Computed values

Within r²SCAN+rVV10, ZnLiRbPo2 [I-4m2, no. 119] is found to have an electron mass (in the ab plane) of 0.13 m_e and an electron mass (along c) of 0.11 m_e.

Within HSE06, Mg3Yb4H14 [P-62m, no. 189] is found to have an electronic permittivity of 5.10, a refractive index of 2.26, a birefringence of 0.051, a reflectance below the gap of 0.149 and an electronic polarisability of 30.0 Å³ per formula unit.

Electrons in NbOCl3 [P-421m] was studied in r²SCAN + spin-orbit coupling (remark: The electrons are so heavy that they may hop rather than move in bands, which the calculation assumes), where its Seebeck coefficient at 300 K (doping 1e+18 per cm³) equals -776 μV/K, its Seebeck coefficient at 300 K (doping 1e+19 per cm³) equals -578 μV/K, its Seebeck coefficient at 300 K (doping 1e+20 per cm³) equals -379 μV/K and its Seebeck coefficient at 300 K (doping 1e+21 per cm³) equals -182 μV/K.

ZnCaAsF [P4/nmm, no. 129] (absolute temperature 300 K) was studied in r2SCAN, where its frequency below which heat is carried (50%) equals 59 cm-1 and its frequency below which heat is carried (90%) equals 226 cm-1.

tantalum(V) oxide [Pmmn, no. 59] was studied in r2SCAN, where its r2SCAN gap without the coupling equals 2.86 eV. Experimentally, Ta2O5 (phase not stated) has a band gap of 3.9 eV.

hafnium orthosilicate [I4_1/amd, no. 141] (absolute temperature 600 K) was studied in r2SCAN, where its lattice thermal conductivity (a) equals 9.1 W/(m K), its lattice thermal conductivity (b) equals 9.1 W/(m K) and its lattice thermal conductivity (c) equals 10 W/(m K).

AgScSi2O6 [C2/c] (at 300 K) was studied in r2SCAN, where its cubic forces at classical thermal displacements percent of harmonic equals 14, its four phonon percent of heat carrying phonons scattering equals 17 and its tunnelling percent of conductivity equals 16.

K_Ba in double perovskite CaBa2TeO6 was studied in DD-RSH-CAM (remark: further charges may be stable), where its transition level above valence band (0/-1) equals 1.51 eV and its transition level below conduction band (0/-1) equals 5.38 eV.